Simulation summary

compound  symmetry  theory  result
AuKCsCl  R3m  PET-MAD-S 1.6 (machine-learned potential)  unit cell volume (hexagonal axes, Z = 3) 465.0 Å³; volume per atom 38.75 Å³
Mg$_2$STe  P3m1  DFT-PBEsol  cell volume V 109.9 Å³; number of formula units Z 1
Zn$_3$CsI$_7$  P3m1  r²SCAN+rVV10  volume of the conventional unit cell (11 atoms) 424.8 Å³
3R-ZrCl$_2$  R3m  DFT (r2SCAN)  conventional cell volume (hexagonal axes, 9 atoms) 203.0 Å³; volume per atom 22.56 Å³
AuY  Cmcm  optB88-vdW  unit cell volume 190.9 Å³; number of formula units Z 4
Bi3ScS6  R-3  r²SCAN+rVV10  cell volume (hexagonal axes) 1562 Å³; number of atoms in the cell 60
RaBa<sub>4</sub>CaIn<sub>4</sub>NOF<sub>25</sub>  Pm, #6  DFT (r2SCAN)  cell volume V (37 atoms) 525.4 Å³
GaNbHfC  R-3m  DFT (r2SCAN)  unit cell volume (hexagonal axes, Z = 6) 365.3 Å³; volume per atom 15.22 Å³
FeB-type HfB  -  DFT (r2SCAN)  volume of the conventional unit cell (Z = 4) 103.3 Å³; volume per atom 12.91 Å³
Nb$_4$Ti  I4/m  MACE-MPA-0 (machine-learned potential)  unit cell volume 181.1 Å³; number of formula units Z 2
AgZn2AlO4  I-42m  DFT (r2SCAN)  unit cell volume 194.1 Å³; number of formula units Z 2
Mg2CdY3Au2Ag  Amm2  hybrid DFT (HSE06)  unit cell volume (18 atoms) 413.6 Å³
baddeleyite-type TiO2  P21/c  r²SCAN+rVV10  cell volume V (Z = 4) 115.5 Å³; volume per atom 9.624 Å³
Y2VO5  C2/c  r²SCAN+U  volume of the conventional unit cell (64 atoms) 898.6 Å³
Pd4Sn  Cmmm  PET-OMat-S (machine-learned potential)  unit cell volume (Z = 2) 178.9 Å³
CuNi$_2$Mo  I4/mmm  DFT (r2SCAN)  cell volume 95.37 Å³; number of formula units Z 2; volume per atom 11.92 Å³
Co4GeP  P-6m2  DFT-PBE  conventional cell volume 65.81 Å³; number of formula units Z 1
CsIF$_2$  P6$_3$/mmc  BLYP  unit cell volume 285.7 Å³; number of atoms in the cell 8
In$_6$S$_7$  P2$_1$/m  r²SCAN+rVV10  unit cell volume 595.7 Å³; number of formula units Z 2; volume per atom 22.91 Å³
CrWN2  Amm2  DFT (r2SCAN)  volume of the unit cell (Z = 2) 81.36 Å³
TcYSi$_3$  I4mm  DFT (r2SCAN)  cell volume V 174.4 Å³; number of atoms in the cell 10
Ga$_3$Re$_2$WSi$_3$  Pmmn  DFT (r2SCAN)  unit cell volume 249.1 Å³; number of atoms in the cell 18
ordered Cd$_{0.5}$Zn$_{0.5}$S  P-4m2  DFT-PBE  volume of the conventional unit cell (4 atoms) 92.07 Å³; volume per atom 23.02 Å³
BaFeO3  Pm-3m  DFT-PBE  volume of the conventional unit cell (5 atoms) 61.63 Å³